Simulation summary

| Compound | Space group | System | Theory | Remark | Surface energy [J m⁻²] |
|---|---|---|---|---|---|
| CaNb3In2 | P4/mmm | (001) surface | DFT (r2SCAN) | - | 1.04 |
| anti-ThCr2Si2-type BiEr2O2 | I4/mmm | (001) face | DFT (r2SCAN) | - | 1.02 |
| CuLuAs2 | P4/nmm | (100) face, top layer CuLuAs2, then CuLuAs2 | DFT (r2SCAN) | - | 1.25 |
| Ga2Ca3O6 | I4/mmm | (001) face | DFT (r2SCAN) | - | 1.02 |
| Zr6ScMgLi13N14 | P3 | (0001) face | DFT (r2SCAN) | - | 0.60 |
| ZnPdZrMg | F-43m | (110) face, slab thickness = 9.2 Å | r²SCAN+SOC | - | 1.51 |
| Al3ZnPd4 | R3 | (01-12) face | DFT (r2SCAN) | - | 1.66 |
| SnMgRb2O4 | I-4 | (101) face | DFT (r2SCAN) | may be polar | 0.79 |
| Zn4ZrY3 | P4/mmm | (201) face, top layer half a plane of Y, then Zn, Y, Zn and Zr | DFT (r2SCAN) | - | 1.47 |
| Ti2CrO6 | P-31m | (10-10) face | DFT-PBEsol | - | 0.79 |
| InTh3 | Pm-3m | (221) face | r²SCAN+rVV10 | - | 1.45 |
| Pd7Sc3 | C2/m | (100) face, slab thickness = 7.0 Å | r²SCAN+SOC | doubtful: it includes the strain energy of another functional's geometry | 1.53 |